First-principles data

We ran r²SCAN on lithium cyanate in R3m and found that its electronic permittivity is 2.45, its lowest optical vibration at Γ is 84 cm⁻¹, its highest vibration at Γ, with the longitudinal shift is 2368 cm⁻¹ and its mean frequency of the polar vibrations is 153 cm⁻¹. When dilithium peroxide in P6̄m2 is calculated with r²SCAN, the electronic permittivity is 2.74, the lowest optical vibration is 251 cm⁻¹, the highest vibration at Γ, with the longitudinal shift is 841 cm⁻¹ and the polar coupling factor 1/ε∞ − 1/ε0 is 0.259. Experimentally, KN3 (I4/mcm) has an electronic permittivity of 2.3. When tetragonal KN3 in I4/mcm is calculated with r²SCAN, the electronic permittivity is 2.48, the lowest optical vibration at Γ is 103 cm⁻¹ and the highest vibration at Γ, with the longitudinal shift is 2168 cm⁻¹. When cubic perovskite RbBeF₃ is calculated with HSE, the electronic permittivity is 2.37, the lowest optical vibration at Γ is -476 cm⁻¹ and the highest vibration at Γ, with the longitudinal shift is 545 cm⁻¹. We ran r²SCAN on barium magnesium tetrafluoride in Cmc2₁ and found that its electronic permittivity is 2.23, its lowest optical vibration at Γ is 55 cm⁻¹ and its highest vibration at Γ, with the longitudinal shift is 569 cm⁻¹. When MgCN2 in P63/mmc is calculated with HSE, the electronic permittivity is 3.19, the lowest optical vibration at Γ is 47 cm⁻¹ and the highest vibration at Γ, with the longitudinal shift is 2322 cm⁻¹. We ran r²SCAN on CsCdScSe₃ in Cmcm and found that its electronic permittivity is 5.73. We ran r²SCAN on Pb(N₃)Br in Pnma and found that its electronic permittivity is 5.00, its lowest optical vibration at Γ is 22 cm⁻¹ and its highest vibration at Γ, with the longitudinal shift is 2191 cm⁻¹. We ran r²SCAN on cubic cesium metatantalate and found that its electronic permittivity is 5.70, its lowest optical vibration at Γ is -277 cm⁻¹ and its highest vibration at Γ, with the longitudinal shift is 613 cm⁻¹. We ran r²SCAN on NaSr₄B₃N₆ in Im3̄m and found that its electronic permittivity is 3.82, its lowest optical vibration is 79 cm⁻¹, its highest vibration at Γ, with the longitudinal shift is 1746 cm⁻¹ and its polar coupling factor 1/ε∞ − 1/ε0 is 0.179. We ran HSE on Cs3BiF6 in Fm-3m and found that its electronic permittivity is 2.18, its lowest optical vibration at Γ is -85 cm⁻¹ and its highest vibration at Γ, with the longitudinal shift is 460 cm⁻¹. We ran HSE06+D3 on PbFCl-type bismuthyl bromide and found that its electronic permittivity is 6.04, its lowest optical vibration at Γ is 68 cm⁻¹, its highest vibration at Γ, with the longitudinal shift is 549 cm⁻¹ and its least principal static permittivity is 10.12.